Calculated properties

Mg2PtSn (P63/mmc) by HSE06 hybrid DFT -> density of states within about 0.2 eV of the Fermi level 0.159 states/eV per atom
C8H18Cl3FeN2O6 (C2) by r²SCAN with spin–orbit coupling -> magnetic anisotropy constant 0.13 MJ/m³, magnetic anisotropy energy 0.30 meV per magnetic atom, spin magnetisation 0.16 T